Q: What does DFT-LDA give for Pt<sub>4</sub>S<sub>3</sub>Se<sub>4</sub>Te in P3m1?
A: The conventional cell volume is 232.1 Å³ and the number of formula units Z is 1.

Q: What does HSE06 hybrid DFT give for MgPd5As in P4/mmm?
A: The volume of the unit cell is 109.8 Å³ and the number of formula units Z is 1.

Q: What does PET-OMat-S (machine-learned potential) give for V6IrAl in Pm-3?
A: The volume of the conventional unit cell is 109.4 Å³, the number of formula units Z is 1 and the volume per atom is 13.68 Å³.

Q: What does r2SCAN meta-GGA give for WTaNb2C4 in P4/mmm?
A: The volume of the unit cell is 87.82 Å³, the number of atoms in the cell is 8 and the volume per atom is 10.98 Å³.

Q: What does PET-OMAD-S (machine-learned potential) give for Pt<sub>3</sub>Ru<sub>3</sub>GeSi<sub>2</sub> in P-62m?
A: The unit-cell volume (Z = 1) is 127.0 Å³.

Task: estimate the rVV10 result for Ag2LaSbTe3S in Pm.
Answer: unit cell volume 233.7 Å³ and number of atoms in the cell 8

Q: What does r2SCAN+SOC give for ZrNb2Mo in P4/mmm?
A: The volume of the conventional unit cell is 74.14 Å³ and the number of atoms in the cell is 4.

Task: estimate the r2SCAN+U result for BaMg<sub>2</sub>V<sub>2</sub>O<sub>8</sub> in I4<sub>1</sub>/acd.
Answer: volume of the conventional unit cell 1303 Å³ and number of atoms in the cell 104

Task: estimate the r2SCAN meta-GGA result for Ge<sub>12</sub>Si<sub>12</sub>O<sub>47</sub>Se in P1.
Answer: volume of the unit cell (72 atoms) 964.1 Å³

Q: What does r2SCAN meta-GGA give for Ba<sub>2</sub>Pa<sub>6</sub>OsIr in Fm-3m?
A: The cell volume V (40 atoms) is 1289 Å³.

Task: estimate the DFT (PBEsol) result for CsVN<sub>2</sub> in Fd-3m.
Answer: unit-cell volume (Z = 8) 569.3 Å³

Q: What does WC give for delta-Ni<sub>5</sub>Ga<sub>3</sub>?
A: The cell volume (Z = 2) is 185.2 Å³ and the volume per atom is 11.57 Å³.

Task: estimate the r2SCAN+SOC result for Pd<sub>2</sub>LiCd<sub>5</sub> in Cmmm.
Answer: volume of the unit cell (Z = 2) 285.1 Å³

Task: estimate the r2SCAN meta-GGA result for Sc<sub>2</sub>Au<sub>4</sub>ZnGa in P4/mmm.
Answer: unit cell volume 140.2 Å³, number of atoms in the cell 8 and volume per atom 17.53 Å³

Task: estimate the r2SCAN meta-GGA result for SrHf<sub>15</sub>Ti<sub>16</sub>Al<sub>16</sub> in P-3m1.
Answer: unit cell volume (Z = 1) 885.6 Å³

Q: What does PBE+D3(BJ) give for CaMg<sub>2</sub>Bi<sub>2</sub> in P-3m1?
A: The conventional cell volume (Z = 1) is 145.6 Å³ and the volume per atom is 29.13 Å³.

Q: What does r2SCAN meta-GGA give for Co<sub>2</sub>Be in I4/mmm?
A: The unit-cell volume is 168.1 Å³ and the number of atoms in the cell is 18.

Task: estimate the r2SCAN meta-GGA result for CuAl<sub>6</sub>Ge<sub>2</sub> in P-62m.
Answer: cell volume V 146.7 Å³ and number of atoms in the cell 9

Task: estimate the N12 result for Cu<sub>2</sub>HgSnSeTe<sub>3</sub> in Cm.
Answer: cell volume 456.7 Å³, number of atoms in the cell 16 and volume per atom 28.54 Å³

Task: estimate the r2SCAN+U+rVV10 result for NiAl<sub>2</sub>O<sub>4</sub> in R-3m.
Answer: unit cell volume (hexagonal axes) 223.9 Å³, number of formula units Z 3 and volume per atom 10.66 Å³

Q: What does mBEEF give for NbRuMo2 in F-43m?
A: The volume of the conventional unit cell (16 atoms) is 246.1 Å³.

Task: estimate the r2SCAN meta-GGA result for Ba<sub>2</sub>GaNbO<sub>6</sub> in P6<sub>3</sub>/mmc.
Answer: volume of the unit cell 540.0 Å³ and number of atoms in the cell 40

Q: What does DFT (PBEsol) give for ordered Zr<sub>3</sub>Mo<sub>0.5</sub>W<sub>1.5</sub> in Amm2 (remark: doubtful: it relaxed to a cell whose proportions differ from the given one's by over 8%)?
A: The cell volume V (20 atoms) is 380.7 Å³ and the volume per atom is 19.03 Å³.

Q: What does r2SCAN+D4 give for HfSeS<sub>2</sub> in Pm?
A: The unit cell volume (Z = 2) is 173.3 Å³.

Q: What does r2SCAN+U give for Mn<sub>3</sub>Ga<sub>2</sub>O<sub>8</sub> in C2/m?
A: The volume of the unit cell (Z = 2) is 282.4 Å³ and the volume per atom is 10.86 Å³.

Q: What does vdW-DF2 give for LaRhAs in I4<sub>1</sub>md?
A: The unit cell volume (12 atoms) is 293.6 Å³ and the volume per atom is 24.47 Å³.

Q: What does r2SCAN+rVV10 give for Cs<sub>3</sub>Na<sub>2</sub>NpS<sub>6</sub> in C2/m?
A: The cell volume is 691.4 Å³ and the number of atoms in the cell is 24.

Task: estimate the r2SCANh result for Rb<sub>2</sub>In<sub>2</sub>(Te<sub>4</sub>O<sub>10</sub>)(TeO<sub>3</sub>)<sub>2</sub> in P-1.
Answer: conventional cell volume (Z = 1) 460.5 Å³

Task: estimate the r2SCAN meta-GGA result for Ta<sub>2</sub>WAu in P4/mmm.
Answer: volume of the unit cell 68.96 Å³ and number of atoms in the cell 4

Q: What does TM give for Sr<sub>3</sub>PbO<sub>4</sub> in Pm-3m?
A: The unit cell volume (Z = 1) is 138.5 Å³.

Task: estimate the r2SCAN meta-GGA result for CsOCN in Ima2.
Answer: cell volume V 341.6 Å³, number of formula units Z 4 and volume per atom 21.35 Å³

Task: estimate the PET-MAD-S 1.6 (machine-learned potential) result for Mg3La3Cu3As5P in P31m.
Answer: unit cell volume 330.2 Å³, number of formula units Z 1 and volume per atom 22.01 Å³